orthorhombic TaMo3CN in Imm2, #44 by PBEsol+DMFT => electronic specific heat coefficient 5.538 mJ/(mol K²)